At the r²SCAN level, C15 ZrFe2 shows a volume magnetization μ_0M of 0.93 T and a P(E_F) of 11 %. In experiments on it, the saturation moment per atom is 1.04 μB (cubic Laves, polycrystal, 4.2 K, saturation magnetization).
According to r²SCAN, TlLaCu2F8 in No. 97 has a volume magnetization μ_0M of 0.13 T.
At the r²SCAN level, Ca5Ga2N4 in No. 64 shows a volume magnetization μ_0M of 0.042 T and a P(E_F) of 69 %.
According to r²SCAN, TiNi6Pd in P4/mmm has a volume magnetization μ_0M of 0.25 T and a P(E_F) of -65 %.
At the r2SCAN+rVV10 level, Cs3PaPu2Te6 in No. 12 shows a volume magnetization μ_0M of 0.28 T and a P(E_F) of 100 %.
At the r²SCAN level, NiCr2Te4 in No. 227 shows a volume magnetization μ_0M of 0.34 T and a P(E_F) of 51 %.
According to r2SCAN+U, Li2VOF4 in No. 9 has a volume magnetization μ_0M of 0.13 T.
At the r²SCAN level, η-carbide W6Fe6C shows a volume magnetization μ_0M of 0.98 T and a P(E_F) of 17 %.